r²SCAN+rVV10 gives Zn3NiS5 (Pmn21) a cell volume V of 1298 Å³ and a number of formula units Z of 8.
EAM (force field) predicts that Ta5Mo2 (I4/mmm) has a cell volume V (Z = 2) of 241.5 Å³ and a volume per atom of 17.25 Å³.
PET-MAD-S 1.6+D3(BJ) (machine-learned potential) gives GaAlSe3 (R3c) a cell volume V (hexagonal axes) of 620.3 Å³ and a number of atoms in the cell of 30.
r2SCAN gives Tb4PtGa12 (Im-3m) a cell volume V of 629.7 Å³, a number of atoms in the cell of 34 and a volume per atom of 18.52 Å³.
r2SCAN predicts that Sc4Rh2CoNi (C2/m) has a cell volume V of 256.6 Å³ and a number of atoms in the cell of 16.
PBEsol predicts that NbZrTi2Si4 (Pmmm) has a cell volume V of 122.8 Å³ and a number of atoms in the cell of 8.
GFN1-xTB (tight binding) gives Ge5C3 (R3m) a cell volume V (hexagonal axes, Z = 3) of 386.0 Å³.
r²SCAN+rVV10 predicts that Rb3YNp2S6 (C2/m) has a cell volume V of 673.7 Å³, a number of atoms in the cell of 24 and a volume per atom of 28.07 Å³.
MACE-MPA-0 (machine-learned potential) gives Ni3GeSe4 (Fmm2) a cell volume V (Z = 4) of 633.0 Å³ and a volume per atom of 19.78 Å³.
r2SCAN gives LiBaAlAs2 (Fddd) a cell volume V of 1888 Å³, a number of atoms in the cell of 80 and a volume per atom of 23.60 Å³.
r²SCAN+rVV10 gives Ba2AgZrS5 (Cmc21) a cell volume V (Z = 4) of 898.9 Å³ and a volume per atom of 24.97 Å³.
PBE+U gives Eu2FeAlF9 (P21) a cell volume V of 369.2 Å³ and a number of formula units Z of 2.
PBEsol gives antiperovskite Fe3NiN a cell volume V (Z = 1) of 51.14 Å³.
PET-OMat-S (machine-learned potential) predicts that HgIn4Sb4Se (R3m) has a cell volume V (hexagonal axes) of 1067 Å³, a number of atoms in the cell of 30 and a volume per atom of 35.56 Å³.
r²SCAN+rVV10 predicts that Cs2TiS4 (Cmcm) has a cell volume V (28 atoms) of 804.2 Å³.
optB88-vdW gives GaAl3Sb3As (Pmm2) a cell volume V of 228.6 Å³ and a number of atoms in the cell of 8.
PET-OMAD-S (machine-learned potential) gives Sr3Zn6Ga3Pb2Ge (Fmm2) a cell volume V (Z = 4) of 1296 Å³.
r²SCAN+U+rVV10 gives NaCrPO4 (C2/c) a cell volume V of 320.9 Å³ and a number of atoms in the cell of 28.
r2SCAN predicts that orthorhombic perovskite CaOsO3 has a cell volume V of 229.6 Å³ and a number of formula units Z of 4.
r2SCAN predicts that half-Heusler MgPtSb (F-43m) has a cell volume V (Z = 4) of 248.9 Å³.
PBEsol predicts that Pb4Se3Te (R3m) has a cell volume V (hexagonal axes) of 911.9 Å³, a number of formula units Z of 3 and a volume per atom of 38.00 Å³.
BEEF-vdW predicts that TiZrV2N4 (P3m1) has a cell volume V of 93.46 Å³ and a number of formula units Z of 1.
r2SCAN gives HfTi2PtN (P4/mmm) a cell volume V of 72.95 Å³, a number of atoms in the cell of 5 and a volume per atom of 14.59 Å³.
PET-OMAD-S (machine-learned potential) predicts that AlSiCN (P3m1) has a cell volume V of 41.74 Å³ and a number of formula units Z of 1.
r2SCAN predicts that CaHfPt2As2 (P63/mmc) has a cell volume V of 235.2 Å³ and a number of formula units Z of 2.
BLYP gives TaMnIrAl (F-43m) a cell volume V of 237.9 Å³ and a number of formula units Z of 4.
GAM predicts that Cs2KAu3C6 (C2/m) has a cell volume V of 696.7 Å³ and a number of atoms in the cell of 24.
r2SCAN gives PaIr2B2C (I4/mmm) a cell volume V (12 atoms) of 150.0 Å³.
r²SCAN+rVV10 predicts that ScMg3TiSb4 (Pm) has a cell volume V of 448.9 Å³ and a number of atoms in the cell of 18.
PBE+D3(BJ) predicts that Al3B5Sb8 (Pm) has a cell volume V of 339.3 Å³ and a number of atoms in the cell of 16.
PET-OMAD-S (machine-learned potential) predicts that Sc4MoWO12 (Amm2) has a cell volume V of 432.9 Å³, a number of formula units Z of 2 and a volume per atom of 12.03 Å³.
r²SCAN+U+rVV10 gives Cr3(PO4)4 (Cccm) a cell volume V of 1245 Å³ and a number of atoms in the cell of 92.